DFT results

orthorhombic Y2Zn3 (Immm) was studied in DFT (r2SCAN), where its volume of the conventional unit cell (10 atoms) equals 210.5 Å³.

monoclinic Pt2PdNiSi4 (Pm) was studied in PET-OMat-S (machine-learned potential), where its volume of the conventional unit cell equals 116.0 Å³ and its number of formula units Z equals 1.